Calculated properties

Q: What does PET-OMat, quasi-harmonic to first order, at constant pressure, on a structure that the potential relaxed and DFT didn't give for cubic TmTl7 in Fm-3m?
A: The molar heat capacity C_p at room temperature using a machine-learning force field is 210.4 J/(mol K).